Calculated properties

## cotunnite-type SnCl2 in Pnma
r2SCAN+rVV10 results
electron occupation of the 5s subshell per tin atom: 1.9
normalized first moment of the occupied Sn 5s projected density of states about the VBM: -4.30 eV
electron occupation of the 5p subshell per tin atom: 1.3
electron occupation of the 3p subshell per chlorine atom: 5.4
normalized first moment of the occupied Cl 3p projected density of states about the VBM: -2.38 eV

## orthorhombic Zn5In in Cmmm
r2SCAN meta-GGA results
electron occupation of the 3d subshell per zinc atom: 10
occupied Zn 3d band centre relative to E_F: -7.80 eV
electron occupation of the 5s subshell per indium atom: 1.6
occupied In 5s band centre relative to E_F: -5.96 eV
electron occupation of the 5p subshell per indium atom: 3.3
occupied In 5p band centre relative to E_F: -3.97 eV

## monoclinic NbVO4 in P2/c
r2SCAN+U results
electron occupation of the 4d subshell per niobium atom: 2.5
normalized first moment of the occupied Nb 4d projected density of states about the VBM: -5.34 eV
electron occupation of the 3d subshell per vanadium atom: 3.1
normalized first moment of the occupied V 3d projected density of states about the VBM: -2.19 eV
electron occupation of the 2p subshell per oxygen atom: 4.9
normalized first moment of the occupied O 2p projected density of states about the VBM: -4.10 eV

## monoclinic Mg3Sc2UN6 in C2/m
r2SCAN meta-GGA results
electron occupation of the 2p subshell per nitrogen atom: 4.3
normalized first moment of the occupied N 2p projected density of states about the VBM: -2.06 eV

## La8C3NCl4 in R-3m
r2SCAN meta-GGA results
electron occupation of the 5d subshell per lanthanum atom: 1.9
occupied La 5d band centre relative to E_F: -2.27 eV
electron occupation of the 4f subshell per lanthanum atom: 0.2
occupied La 4f band centre relative to E_F: -2.27 eV
electron occupation of the 2p subshell per carbon atom: 3.1
occupied C 2p band centre relative to E_F: -1.71 eV

## C3H6ClN3 in P21/c
r2SCAN+rVV10 results
electron occupation of the 3p subshell per chlorine atom: 5.7
normalized first moment of the occupied Cl 3p projected density of states about the VBM: -0.50 eV

## tetragonal Cr2Pd9Sb in P4/mmm
r2SCAN meta-GGA results
electron occupation of the 3d subshell per chromium atom: 4.8
occupied Cr 3d band centre relative to E_F: -1.79 eV
electron occupation of the 4d subshell per palladium atom: 9.3
occupied Pd 4d band centre relative to E_F: -2.82 eV
electron occupation of the 5s subshell per antimony atom: 1.6
occupied Sb 5s band centre relative to E_F: -9.98 eV

## tetragonal Pd5Pt4Ga4 in I4/m
r2SCAN meta-GGA results
electron occupation of the 4d subshell per palladium atom: 9.3
occupied Pd 4d band centre relative to E_F: -3.11 eV
electron occupation of the 5d subshell per platinum atom: 9.0
occupied Pt 5d band centre relative to E_F: -3.28 eV
electron occupation of the 4s subshell per gallium atom: 1.1
occupied Ga 4s band centre relative to E_F: -7.48 eV

## Y3Al2Sn4 in C2/m
r2SCAN meta-GGA results
electron occupation of the 4d subshell per yttrium atom: 2.1
occupied Y 4d band centre relative to E_F: -2.47 eV
electron occupation of the 3p subshell per aluminum atom: 2.1
occupied Al 3p band centre relative to E_F: -3.98 eV
electron occupation of the 5s subshell per tin atom: 1.3
occupied Sn 5s band centre relative to E_F: -7.66 eV

## tetragonal La2CdO2S2 in P42/nmc
r2SCAN meta-GGA results
electron occupation of the 5d subshell per lanthanum atom: 1.3
normalized first moment of the occupied La 5d projected density of states about the VBM: -2.69 eV
electron occupation of the 4f subshell per lanthanum atom: 0.2
normalized first moment of the occupied La 4f projected density of states about the VBM: -1.80 eV
electron occupation of the 4d subshell per cadmium atom: 10
normalized first moment of the occupied Cd 4d projected density of states about the VBM: -7.67 eV

## hexagonal La3ZnGaSe7 in P63
r2SCAN+rVV10 results
electron occupation of the 5d subshell per lanthanum atom: 1.8
electron occupation of the 4f subshell per lanthanum atom: 0.2
normalized first moment of the occupied La 4f projected density of states about the VBM: -1.43 eV
electron occupation of the 3d subshell per zinc atom: 10
normalized first moment of the occupied Zn 3d projected density of states about the VBM: -7.10 eV
electron occupation of the 4s subshell per gallium atom: 1.0

## triclinic VHBrCl6 in P1
r2SCAN+rVV10 results
electron occupation of the 3p subshell per chlorine atom: 5.3
normalized first moment of the occupied Cl 3p projected density of states about the VBM: -3.06 eV

## tetragonal Cu2PS4 in I-42m
r2SCAN meta-GGA results
electron occupation of the 3d subshell per copper atom: 9.6
occupied Cu 3d band centre relative to E_F: -2.19 eV
electron occupation of the 3p subshell per phosphorus atom: 2.8
electron occupation of the 3p subshell per sulfur atom: 4.6
occupied S 3p band centre relative to E_F: -3.50 eV

## monoclinic AcCrOSe2 in C2/m
r2SCAN meta-GGA results
electron occupation of the 3d subshell per chromium atom: 4.5
occupied Cr 3d band centre relative to E_F: -2.55 eV
electron occupation of the 6d subshell per actinium atom: 1.3
occupied Ac 6d band centre relative to E_F: -3.71 eV
electron occupation of the 5f subshell per actinium atom: 0.4
occupied Ac 5f band centre relative to E_F: -3.24 eV

## triclinic La3CoCu in P-1
r2SCAN meta-GGA results
electron occupation of the 3d subshell per copper atom: 9.7
occupied Cu 3d band centre relative to E_F: -3.31 eV

## triclinic C16H24Br2O8 in P-1
r2SCAN+rVV10 results
electron occupation of the 2p subshell per carbon atom: 2.7
normalized first moment of the occupied C 2p projected density of states about the VBM: -5.33 eV
electron occupation of the 1s subshell per hydrogen atom: 0.7
normalized first moment of the occupied H 1s projected density of states about the VBM: -5.46 eV
electron occupation of the 2p subshell per oxygen atom: 4.6
normalized first moment of the occupied O 2p projected density of states about the VBM: -4.70 eV

## C5H12ClNO2 in P21
r2SCAN+rVV10 results
electron occupation of the 2p subshell per nitrogen atom: 3.9
normalized first moment of the occupied N 2p projected density of states about the VBM: -6.96 eV
electron occupation of the 3p subshell per chlorine atom: 5.7
normalized first moment of the occupied Cl 3p projected density of states about the VBM: -0.39 eV

## Li-exchanged natrolite (Li2Al2Si3O10·2H2O)
r2SCAN meta-GGA results
electron occupation of the 3p subshell per aluminum atom: 0.7
normalized first moment of the occupied Al 3p projected density of states about the VBM: -3.35 eV
electron occupation of the 1s subshell per hydrogen atom: 0.4
normalized first moment of the occupied H 1s projected density of states about the VBM: -6.47 eV
electron occupation of the 3p subshell per silicon atom: 0.9
normalized first moment of the occupied Si 3p projected density of states about the VBM: -4.04 eV

## orthorhombic Ti2Zn3Ga in Pmm2
r2SCAN meta-GGA results
electron occupation of the 3d subshell per titanium atom: 3.2
occupied Ti 3d band centre relative to E_F: -1.41 eV
electron occupation of the 3d subshell per zinc atom: 9.9
occupied Zn 3d band centre relative to E_F: -7.48 eV
electron occupation of the 4s subshell per gallium atom: 1.3
occupied Ga 4s band centre relative to E_F: -7.13 eV

## orthorhombic La2NiRhZn4 in Amm2
r2SCAN meta-GGA results
electron occupation of the 4d subshell per rhodium atom: 8.6
occupied Rh 4d band centre relative to E_F: -2.46 eV
electron occupation of the 3d subshell per zinc atom: 9.9
occupied Zn 3d band centre relative to E_F: -7.24 eV

## tetragonal Sc4RuIr in P4/mmm
r2SCAN meta-GGA results
electron occupation of the 3d subshell per scandium atom: 1.8
occupied Sc 3d band centre relative to E_F: -2.09 eV
electron occupation of the 4d subshell per ruthenium atom: 7.5
occupied Ru 4d band centre relative to E_F: -2.36 eV
electron occupation of the 5d subshell per iridium atom: 8.1
occupied Ir 5d band centre relative to E_F: -3.48 eV

## triclinic Pd4Au2Sn in P1
r2SCAN meta-GGA results
electron occupation of the 4d subshell per palladium atom: 9.4
occupied Pd 4d band centre relative to E_F: -2.59 eV
electron occupation of the 5d subshell per gold atom: 9.7
occupied Au 5d band centre relative to E_F: -4.26 eV
electron occupation of the 5s subshell per tin atom: 1.4
occupied Sn 5s band centre relative to E_F: -8.01 eV

## tetragonal Ni5Ga2Sb in I4/mmm
r2SCAN meta-GGA results
electron occupation of the 5s subshell per antimony atom: 1.6
occupied Sb 5s band centre relative to E_F: -10.89 eV
electron occupation of the 5p subshell per antimony atom: 3.5
occupied Sb 5p band centre relative to E_F: -5.23 eV

## triclinic CaRuO4 in P-1
r2SCAN meta-GGA results
electron occupation of the 4d subshell per ruthenium atom: 5.4
normalized first moment of the occupied Ru 4d projected density of states about the VBM: -5.50 eV
electron occupation of the 2p subshell per oxygen atom: 4.8
normalized first moment of the occupied O 2p projected density of states about the VBM: -3.67 eV